Calculated properties

[r2SCAN] tetragonal Ga5PtIr4 (P4/mmm, tetragonal): E_f = -0.5 eV per atom
[PBEsol] Ti2PtPdSi2 (Pmn21): arithmetic mean of the Voigt and Reuss shear moduli = 100.6 GPa, E_VRH = 257.4 GPa, VRH Poisson's ratio = 0.279, polycrystalline longitudinal elastic wave velocity vl = 6.158 km/s, transverse sound velocity vt of the polycrystalline aggregate = 3.409 km/s, elastic Debye temperature θD = 463.8 K
[r2SCAN] As21Ge30Se49 glass (remark: a learned potential made the glass): static dielectric constant = 12.861
[r2SCAN] Hf3ZrN (Immm): average Bader volume per Hf atom = 21.1 Å3, average Bader volume per Zr atom = 17.6 Å3, average Bader volume per N atom = 11.8 Å3
[r²SCAN+rVV10] tetragonal Bi4Sc5Se (I4/mmm, tetragonal): magnetization M = 0.0 Bohr magnetons per atom
[r2SCAN] cubic AlAgY2 (Fm-3m, cubic): interband contribution to ε2 at 3 eV = 10, interband contribution to ε2 at 5 eV = 3.7
[r²SCAN+rVV10] rhombohedral W3KTe3 (R-3, rhombohedral): modulus of rigidity = 21 GPa, Young's modulus of elasticity = 54 GPa
[r²SCAN+rVV10 with HSE06 band edges] orthorhombic Hg2GeO4 (Fddd, orthorhombic), H interstitial: Ec − ε(+/0) = 0.04 eV
[r²SCAN with spin–orbit coupling] tetragonal Sn2Ba3 (P4_32_12, tetragonal), p-type conduction (remark: The undoped crystal's own electrons and holes change the coefficient by 10 μV/K or more up to 10¹⁹ per cm³ at 600 K and up to 10²⁰ at 900 K, and the second set's often at heavier doping and lower temperature too. Those values, of which some even have their sign reversed, hang on the gap, and on giving electrons and holes the same relaxation time. r2SCAN usually makes a gap too narrow. HSE06 gives these bands a gap of 0.71 eV): S at carrier concentration 1e+18 cm⁻³ and T = 900 K = -97 uV/K, S at carrier concentration 1e+20 cm⁻³ and T = 900 K = 293 uV/K, S at carrier concentration 1e+21 cm⁻³ and T = 900 K = 163 uV/K
[r2SCAN] rhombohedral Ga2Zn15Ba2 (R-3m, rhombohedral): Ba 5d partial density of states at the Fermi level per eV per Ba atom = 0.43, Zn 3d partial density of states at the Fermi level per eV per Zn atom = 0.004, Ga 4s partial density of states at the Fermi level per eV per Ga atom = 0.019, Ga 4p partial density of states at the Fermi level per eV per Ga atom = 0.17
[r2SCAN] tetragonal ZnBeGe2As4 (I-4, tetragonal), T/K = 300: cutoff frequency for 50% of the phonon heat transport in 100 nm grains = 74 cm-1, cutoff frequency for 90% of the phonon heat transport in 100 nm grains = 144 cm-1
[r²SCAN+rVV10] Ti2Au5As2 (Pmc21): cell volume per atom = 18 A^3/atom
[r²SCAN+rVV10] monoclinic SnPtO4 (C2/m, monoclinic): effective mass of electrons = 3.10 m0
[r2SCAN] orthorhombic Pt5LaGe2 (Immm, orthorhombic): perceptual lightness L* = 78, CIE a* = 0.00, CIELAB b* (+ yellow, − blue) = 3, metric chroma C*ab = 3
[r2SCAN] rhombohedral AlScZn3O6 (R3m, rhombohedral): absolute value of eQV_zz/h at the aluminum nucleus = 7.24 MHz, highest-frequency Al NQR line = 2.17 MHz
[HSE06] tetragonal potassium hexabromoselenate (K2SeBr6) (P4/mnc, tetragonal): high-frequency dielectric constant = 4.36, index of refraction (n) = 2.09, birefringence magnitude = 0.041, reflectance R (hν < Eg) = 0.124, electronic polarizability = 34.8 Å³ per formula unit
[r²SCAN with HSE06 band edges] triclinic Sn3In4O12 (P1, triclinic), Al incorporated on the Sn sublattice, at (0.4, 0.69, 0.86) on Wyckoff site 1a, growth optimized to form this defect: defect formation energy with EF halfway between the VBM and CBM = 1.93 eV
[r²SCAN+rVV10] SrYAuTe2S (Cmcm): energy above the convex hull = 98 meV per atom, cohesion energy = 4.54 eV per atom, density ρ = 6.73 g/cm^3, heat of formation with spin-orbit effects included = -1.497 eV per atom
[r²SCAN+U+rVV10] rhombohedral VNaK3Br6 (R-3m, rhombohedral): E_f = -1.7 eV per atom
[r2SCAN] tetragonal Zn9Rh2La (I4_1/amd, tetragonal): interband contribution to ε2 at 0.5 eV = 110, interband contribution to ε2 at 0.75 eV = 67, interband contribution to ε2 at 1 eV = 45, interband contribution to ε2 at 1.25 eV = 31, interband contribution to ε2 at 1.5 eV = 26, interband contribution to ε2 at 2 eV = 19
[r²SCAN+U] NiTaSbO6 (P4_2/mnm, tetragonal), chemically disordered alloy: cell volume per atom = 11 A^3/atom
[r2SCAN] orthorhombic scandium monocarbide (ScC) (Pnma, orthorhombic): vF (rms) = 2.49 10⁵ m/s, plasma frequency ωp along a = 1.76 eV, unscreened plasma frequency along b = 2.29 eV, plasma frequency ωp along c = 1.43 eV
[r2SCAN] rhombohedral PuUN2 (R-3m, rhombohedral): average Bader volume per U atom = 17.1 Å3, average Bader volume per Pu atom = 18.7 Å3, average Bader volume per N atom = 12.0 Å3
[r2SCAN] rhombohedral Pt6MgLa2B (R-3m, rhombohedral): average Bader volume per La atom = 20.9 Å3, average Bader volume per Mg atom = 5.5 Å3, average Bader volume per Pt atom = 22.7 Å3, average Bader volume per B atom = 5.4 Å3
[r²SCAN with HSE06 band edges] hexagonal CuTb3SiSe7 (P6_3, hexagonal), Sm incorporated on the Tb sublattice, at the chemical potential limit most favorable to the defect: formation energy E_f of the defect with charge 0 for a Fermi level at the top of the valence band = 0.02 eV
[r2SCAN] orthorhombic EuNaSiO4 (Pnma, orthorhombic): minimum silicon–oxygen bond distance d_min = 1.62 Å, minimum europium–oxygen bond distance d_min = 2.25 Å, minimum sodium–oxygen bond distance d_min = 2.37 Å
[r2SCAN] Rb2SiF6 (Fm-3m): high-frequency dielectric constant = 1.88, ionic permittivity = 2.81, index of refraction (n) = 1.37, birefringence magnitude = 0.000, reflectance R (hν < Eg) = 0.025, electronic polarizability = 8.07 Å³ per formula unit; vs observed: refractive index 1.3534 (at 589 nm)
[r2SCAN] tetragonal Au2AgMg2 (P4/mbm, tetragonal): minimum magnesium–gold bond distance d_min = 2.69 Å, minimum silver–gold bond distance d_min = 2.91 Å
[HSE06] 4H-SiC (P63mc), C on Si's site next to interstitial O (remark: C_Si–O_i(+3) can rearrange into a lower defect; the host may rearrange around C_Si–O_i(+3); C_Si–O_i can rearrange into a lower defect): association energy (energy cost of separating the pair) for Fermi energy at the valence band edge = 1.95 eV
[r²SCAN+U] triclinic MgCr2O10P2 (P1, triclinic): mean Bader effective charge QB of Mg = 1.78 e, mean Bader effective charge QB of Cr = 2.14 e, mean Bader effective charge QB of P = 3.89 e, mean Bader effective charge QB of O = -1.38 e
[r²SCAN with spin–orbit coupling] orthorhombic TaAlMg2N4 (Pmn2_1, orthorhombic), electron transport: S at carrier concentration 1e+18 cm⁻³ and T = 900 K = -675 uV/K, S at carrier concentration 1e+19 cm⁻³ and T = 900 K = -477 uV/K, S at carrier concentration 1e+20 cm⁻³ and T = 900 K = -286 uV/K, S at carrier concentration 1e+21 cm⁻³ and T = 900 K = -127 uV/K
[optB86b-vdW] triclinic Ga4In2As3NSb2 (P1, triclinic) (remark: doubtful: it includes the strain energy of another functional's geometry): E_f = -0.1 eV per atom